At the DFT (PBEsol) level, the La-Y-Rh-Ni compound LaYRhNi (Amm2) shows a volume of 21 Å^3/atom.
At the DFT (r2SCAN) level, the Ca-Cu-Ga compound Ca4CuGa (I422) shows a ratio of absorption cross-section to particle volume for a small sphere suspended in water at wavelengths of 400 to 700 nm of 58 μm²/μm³ and a ratio of absorption cross-section to particle volume for a small sphere suspended in water at wavelengths of 700 to 1350 nm of 5.8 μm²/μm³.
At the DFT (r2SCAN) level, Ag2TeSe3 (Immm) shows a maximum ρλ over the transport axes of 38.8 ×10⁻¹⁶ Ω m².
According to DFT (PBEsol), indium cadmium gallium fluoride (InCdGaF6) (P312) (under biaxial strain of +3.6% in the (0001) plane) has a lowest zone-centre optic mode frequency (negative when imaginary) of 51.14 cm⁻¹, an average ε∞ of 2.881 and a zero-frequency electronic refractive index (directional average) of 1.697.